DFT results

## F-43m BN(110) on P4/nmm BiOF(001)
r2SCAN+rVV10 results
ideal work of separation (W_sep): 1.13 J/m2
shortest nearest-neighbour distance across the interface: 1.57 angstrom
dipole-induced potential shift at the interface: 1.96 eV

## Sr(001) on Y-ended YB2(0001) (aluminium diboride structure)
r2SCAN+rVV10 results
separation work: 1.07 J/m2
work of adhesion Wad (at most 2γ_metal): 0.84 J/m2
wetting angle θ: 0 deg
interfacial separation: 3.49 angstrom